{"compound": "Ca6CuZn", "space_group": "I4/mmm", "method": "r2SCAN", "electrons per atom (filled shells, Cu 3d)": 9.9, "band centre from the Fermi level (filled shells, Cu 3d) [eV]": -2.66, "electrons per atom (filled shells, Zn 3d)": 10, "band centre from the Fermi level (filled shells, Zn 3d) [eV]": -7.23}